InCuTl<sub>2</sub>F<sub>6</sub> (Fm-3m) / HSE06 / calculated bandgap: 2.21 eV
cubic ZnS(110) with a β-Ag<sub>2</sub>MoO<sub>4</sub>(110) overlayer / r²SCAN+rVV10 with HSE06 band edges / VBO (film − the substrate): -0.63 eV / CBO (film − the substrate): -0.54 eV